Computed values

Na2Cs2PoTe [Imma] by PET-MAD-S 1.6 (machine-learned potential) => unit cell volume (24 atoms) 989.8 Å³
antiperovskite SnSr3O by optB88-vdW => unit cell volume (5 atoms) 135.8 Å³
CdCeF6 [P42/m] by r2SCAN+rVV10 => unit cell volume 215.8 Å³, number of formula units Z 2, volume per atom 13.49 Å³
Al2Ga2GeO8 [C2/m] by r2SCAN meta-GGA => unit cell volume 267.0 Å³, number of atoms in the cell 26, volume per atom 10.27 Å³
PbLuAuS3 [Cmcm] by r2SCAN meta-GGA => unit cell volume 587.3 Å³, number of formula units Z 4
Na2MoO4 [Fd-3m] by HSE06 hybrid DFT => unit cell volume 758.2 Å³, number of formula units Z 8
Mg2LaCa [P4/mmm] by r2SCAN meta-GGA => unit cell volume (4 atoms) 126.7 Å³, volume per atom 31.68 Å³
WGa3N5 [R3m] by r2SCAN meta-GGA => unit cell volume (hexagonal axes, 27 atoms) 300.2 Å³